First-principles data

crystal	space group	case	functional	result
L12 ScGa3	Pm-3m	(111) surface, ending in ScGa3 over ScGa3	DFT-r2SCAN	tensile surface stress averaged over directions 2.5 N/m
Cs4Cl3F	Cmmm, no. 65	-	r²SCAN+rVV10	electron density of states mass 0.42 m_e; effective density of conduction states at 300 K 6.8e+18 per cm³; distance to the next conduction band 0.17 eV; hole mass 10 m_e; hole density of states mass 11 m_e; effective density of valence states at 300 K 9e+20 per cm³
C7H8BrNO2S	P21/c	-	r²SCAN+rVV10	distance to the next valence band 0.00 eV
TiTaFeCo	F-43m, no. 216	-	EAM (force field)	bulk modulus 162 GPa
Y2Se2S	Immm, no. 71	-	r²SCAN+rVV10	mean Bader charge (Y) 1.99 e; mean Bader charge (Se) -1.29 e; mean Bader charge (S) -1.38 e
Sr3Zn3Al2	Cmcm	-	DFT-r2SCAN	elastic constant (C44) 19.3 GPa; elastic constant (C55) 28.5 GPa; elastic constant (C66) 23.6 GPa
MgGa2Se4	P-42m, no. 111	-	DFT-PBEsol	shear modulus (Hill average) 19.42 GPa; Young's modulus (Hill average) 50.22 GPa; elastic constant C11 62.36 GPa; elastic constant C12 45.29 GPa; elastic constant C13 26.95 GPa
Rb2LaPuTe4	P2/m	-	r²SCAN+rVV10	site moments (Pu) 4.97 μB